Within rigid-ion Morse (force field), cubic SrZrO3 (Pm-3m) is found to have a unit-cell volume of 71.92 Å³ and a number of formula units Z of 1. Within PET-OMAD-S (machine-learned potential), InSc3N4 (Cmmm) is found to have a unit-cell volume (16 atoms) of 183.9 Å³. C3H5N5O2 (C2/c) was studied in r2SCAN+rVV10, where its unit-cell volume (120 atoms) equals 1100 Å³. SnO2 (P3121) was studied in MACE-MPA-0 (machine-learned potential), where its unit-cell volume (9 atoms) equals 174.2 Å³.